compound	symmetry	functional	density of states within about 0.4 eV of the Fermi level [states/eV per atom]
NbMoPt6Zn4	I4/mmm, tetragonal	LDA	0.414